Calculated properties

RuK$_2$Cs$_2$O$_4$ (No. 12) by r2SCAN => m$_e$* (4° from [100]) 4.6 m0, effective mass of electrons along the crystallographic b axis 8.7 m0, effective mass of electrons at an angle of 4° to the normal of the ab plane 22 m0